First-principles data

r2SCAN predicts that interstitial N in amorphous La2Hf2O7 (mean over sites, Fermi level at the valence band's top, against N2 molecules) (remark: the same calculation in HSE06 failed its lab check; a learned potential made the glass) has a formation energy (charge +1) of 1.48 eV, a formation energy (charge 0) of 3.12 eV, a formation energy (charge -1) of 4.82 eV, a formation energy (charge -2) of 7.16 eV and a formation energy (charge -3) of 8.85 eV. r2SCAN predicts that an interstitial Ag atom (Ag_{i}) in AlN glass (mean over sites, Fermi level at the valence band's top, against fcc Ag) (remark: the same calculation in HSE06 failed its lab check in oxides; a learned potential made the glass) has a formation energy (charge +2) of 2.01 eV, a formation energy (charge +1) of 1.70 eV, a formation energy (charge 0) of 3.94 eV and a formation energy (charge -1) of 6.15 eV. r2SCAN gives Ir substituting for Ge (Ir_{Ge}) in GeO2 glass (mean over sites, Fermi level at the valence band's top, against fcc Ir and Ge) (remark: the same calculation in HSE06 failed its lab check; a learned potential made the glass) a formation energy (charge +1) of 3.71 eV, a formation energy (charge 0) of 5.20 eV, a formation energy (charge -1) of 8.20 eV and a formation energy (charge -2) of 11.89 eV. HSE06 gives interstitial Cl in amorphous TeO2 (mean over sites, Fermi level at the valence band's top, against Cl2 molecules) (remark: this method failed its lab check; a learned potential made the glass; the carrier often lies away from the defect) a formation energy (charge +1) of -0.98 eV. r2SCAN gives an interstitial Cl atom (Cl_{i}) in SiO2 glass (mean over sites, Fermi level at the valence band's top, against Cl2 molecules) (remark: the same calculation in HSE06 failed its lab check; a learned potential made the glass) a formation energy (charge +1) of 0.30 eV, a formation energy (charge 0) of 1.02 eV and a formation energy (charge -1) of 3.55 eV. r2SCAN gives P substituting for Al (P_{Al}) in Al3NO3 glass (mean over sites, Fermi level at the valence band's top, against black P and fcc Al) (remark: the same calculation in HSE06 failed its lab check in oxides; a learned potential made the glass) a formation energy (charge +2) of 0.69 eV, a formation energy (charge +1) of 3.28 eV, a formation energy (charge 0) of 4.61 eV and a formation energy (charge -1) of 8.27 eV. HSE06 gives N substituting for O (N_{O}) in ZnSnO3 glass (mean over sites, Fermi level at the valence band's top, against N2 molecules and O2 molecules) (remark: this method failed its lab check; a learned potential made the glass) a formation energy (charge +1) of 2.90 eV, a formation energy (charge 0) of 4.50 eV and a formation energy (charge -1) of 6.26 eV. r2SCAN gives Ag on Ti's site in amorphous TiO2 (mean over sites, Fermi level at the valence band's top, against fcc Ag and ω-Ti) (remark: the same calculation in HSE06 failed its lab check; a learned potential made the glass) a formation energy (charge 0) of 11.05 eV, a formation energy (charge -1) of 11.88 eV, a formation energy (charge -2) of 13.11 eV and a formation energy (charge -3) of 14.57 eV. r2SCAN gives Al on Zr's site in amorphous ZrO2 (mean over sites, Fermi level at the valence band's top, against fcc Al and ω-Zr) (remark: the same calculation in HSE06 failed its lab check; a learned potential made the glass) a formation energy (charge 0) of 4.33 eV and a formation energy (charge -1) of 4.71 eV. HSE06 gives interstitial N in amorphous La2O3 (mean over sites, Fermi level at the valence band's top, against N2 molecules) (remark: this method failed its lab check; a learned potential made the glass) a formation energy (charge +1) of 0.60 eV, a formation energy (charge 0) of 2.71 eV, a formation energy (charge -1) of 5.07 eV, a formation energy (charge -2) of 8.21 eV and a formation energy (charge -3) of 10.63 eV. r2SCAN predicts that C substituting for Al (C_{Al}) in Al2HfO5 glass (mean over sites, Fermi level at the valence band's top, against graphite and fcc Al) (remark: the same calculation in HSE06 failed its lab check; a learned potential made the glass) has a formation energy (charge +1) of 4.22 eV, a formation energy (charge 0) of 7.85 eV and a formation energy (charge -1) of 10.11 eV.